Computed values

Cs2PbO3 (space group Cmcm), holes; HSE06 + SOC; 600 K Seebeck coefficient when doped to 1e+18 carriers per cubic centimeter 705 uV/K; 600 K Seebeck coefficient when doped to 1e+19 carriers per cubic centimeter 506 uV/K; 600 K Seebeck coefficient when doped to 1e+20 carriers per cubic centimeter 307 uV/K
Cu2SiSe3 (space group Cmc21, #36), free carriers (electrons); HSE06 + SOC; 600 K Seebeck coefficient when doped to 1e+18 carriers per cubic centimeter -576 uV/K; 600 K Seebeck coefficient when doped to 1e+19 carriers per cubic centimeter -383 uV/K; 600 K Seebeck coefficient when doped to 1e+20 carriers per cubic centimeter -212 uV/K; 600 K Seebeck coefficient when doped to 1e+21 carriers per cubic centimeter -77 uV/K
Sr3InP3 (space group Pnma), electrons; HSE06 + SOC; 600 K Seebeck coefficient when doped to 1e+18 carriers per cubic centimeter -525 uV/K; 600 K Seebeck coefficient when doped to 1e+19 carriers per cubic centimeter -330 uV/K; 600 K Seebeck coefficient when doped to 1e+20 carriers per cubic centimeter -152 uV/K
antiperovskite Y3InC, free carriers (electrons); r2SCAN + SOC (remark: The undoped crystal's own electrons and holes change the coefficient by 10 μV/K or more up to 10²⁰ per cm³ at 300 K, up to 10²⁰ at 600 K and up to 10²¹ at 900 K, and the second set's often at heavier doping and lower temperature too. Those values hang on the overlap, and on giving electrons and holes the same relaxation time. r2SCAN can close a real gap. HSE06 gives these bands no gap); 600 K Seebeck coefficient when doped to 1e+18 carriers per cubic centimeter -31 uV/K; 600 K Seebeck coefficient when doped to 1e+19 carriers per cubic centimeter -34 uV/K; 600 K Seebeck coefficient when doped to 1e+20 carriers per cubic centimeter -57 uV/K; 600 K Seebeck coefficient when doped to 1e+21 carriers per cubic centimeter -68 uV/K
LiSrSbS3 (space group P21/c, #14), p-type transport; r2SCAN + SOC; 600 K Seebeck coefficient when doped to 1e+18 carriers per cubic centimeter 664 uV/K; 600 K Seebeck coefficient when doped to 1e+19 carriers per cubic centimeter 466 uV/K; 600 K Seebeck coefficient when doped to 1e+20 carriers per cubic centimeter 274 uV/K; 600 K Seebeck coefficient when doped to 1e+21 carriers per cubic centimeter 110 uV/K
AgAlGeS4 (space group I-4, #82), free carriers (electrons); r2SCAN + SOC; 600 K Seebeck coefficient when doped to 1e+18 carriers per cubic centimeter -750 uV/K; 600 K Seebeck coefficient when doped to 1e+19 carriers per cubic centimeter -552 uV/K; 600 K Seebeck coefficient when doped to 1e+20 carriers per cubic centimeter -354 uV/K; 600 K Seebeck coefficient when doped to 1e+21 carriers per cubic centimeter -163 uV/K